Simulation summary

| compound | symmetry | theory | remark | result |
|---|---|---|---|---|
| MgAt2 | I-42d | DFT-PBEsol | - | unit cell volume 517.1 Å³; number of atoms in the cell 12 |
| Ni3Li2Si | R-3m | PET-OMat-S (machine-learned potential) | - | unit cell volume (hexagonal axes) 222.4 Å³; number of formula units Z 3; volume per atom 12.35 Å³ |
| KMgP | P4/nmm | PET-OMat-S (machine-learned potential) | - | unit cell volume (6 atoms) 152.4 Å³; volume per atom 25.40 Å³ |
| In2SiO5 | Cmcm | DFT-r2SCAN | - | unit cell volume (Z = 4) 387.5 Å³ |
| Au2PdRhSr8 | P2/m | DFT-r2SCAN | - | unit cell volume (12 atoms) 473.0 Å³ |
| monoclinic Ga2S3 | - | vdW-DF2 | - | unit cell volume 480.6 Å³; number of formula units Z 4 |
| Cs2HfCl4Br2 | C2/m | PET-OMAD-S (machine-learned potential) | - | unit cell volume 569.7 Å³; number of formula units Z 2 |
| In4PAs3 | Pc | PET-MAD-S 1.6 (machine-learned potential) | - | unit cell volume 443.5 Å³; number of formula units Z 2; volume per atom 27.72 Å³ |
| Hg4Zn3Se2Te5 | R3m | Stillinger-Weber (force field) | - | unit cell volume (hexagonal axes) 1243 Å³; number of formula units Z 3 |
| Cd | I4/mmm | PET-OMat-S (machine-learned potential) | - | unit cell volume (2 atoms) 46.39 Å³ |
| Al2In | P-3m1 | DFT-PBE | - | unit cell volume 61.15 Å³; number of formula units Z 1 |
| ErSi2 | P6/mmm | DFT-HSE06 | not the ground state; doubtful | unit cell volume 55.67 Å³; number of formula units Z 1 |
| zinc-blende AlAs | F-43m | vdW-DF-cx | - | unit cell volume 183.6 Å³; number of formula units Z 4 |
| GaIn3Al2N6 | Cm | PET-MAD-S 1.6 (machine-learned potential) | - | unit cell volume 310.0 Å³; number of formula units Z 2 |
| CsSrInSe3 | Cmcm | DFT-PBE | - | unit cell volume 901.0 Å³; number of atoms in the cell 24 |
| K2NiF4-type Ca2GeO4 | I4/mmm | DFT-HSE06 | - | unit cell volume 163.4 Å³; number of atoms in the cell 14 |
| CuP2 | P21/c | LAK | - | unit cell volume 201.2 Å³; number of formula units Z 4; volume per atom 16.77 Å³ |
| MoNbTa2Ti4C8 | Pm | PET-OMAD-S (machine-learned potential) | - | unit cell volume (16 atoms) 165.3 Å³; volume per atom 10.33 Å³ |
| In5Ti2 | P4/mbm | DFT-r2SCAN | - | unit cell volume (Z = 2) 300.7 Å³ |
| Na2NiO3 | C2/m | DFT-PBE | - | unit cell volume 251.3 Å³; number of atoms in the cell 24 |
| rock-salt NaCl | Fm-3m | DFT-PBE | - | unit cell volume (Z = 4) 184.4 Å³ |
| SrCa2Au3 | P4/mmm | DFT-HSE06 | - | unit cell volume 153.4 Å³; number of atoms in the cell 6 |
| SnO2 | P3221 | DFT (LDA) | - | unit cell volume (Z = 3) 138.8 Å³; volume per atom 15.42 Å³ |
| BeSi2O5 | C2/m | r2SCAN+rVV10 | - | unit cell volume 793.0 Å³; number of formula units Z 8 |
| NbZr2Hf2N5 | I4mm | DFT-r2SCAN | - | unit cell volume 232.4 Å³; number of atoms in the cell 20 |
| Sn5SrTe6 | C2/m | SevenNet-0 (machine-learned potential) | - | unit cell volume (Z = 2) 819.6 Å³ |
| In4GaP3Bi2 | Imm2 | DFT-PBEsol | - | unit cell volume (20 atoms) 575.4 Å³ |
| Be4YCaSi4 | P4/mmm | DFT-r2SCAN | - | unit cell volume (10 atoms) 148.9 Å³ |
| Cu3Ni2Al | P6/mmm | AM05 | - | unit cell volume 74.38 Å³; number of formula units Z 1 |
| NbLaBa2O6 | Pmm2 | SevenNet-0 (machine-learned potential) | - | unit cell volume 188.6 Å³; number of formula units Z 1 |
| PbSe3 | P21/m | r2SCAN+rVV10 | - | unit cell volume 236.2 Å³; number of atoms in the cell 8; volume per atom 29.52 Å³ |
| Cu2GeSTe2 | Imm2 | DFT-r2SCAN | - | unit cell volume (12 atoms) 285.2 Å³ |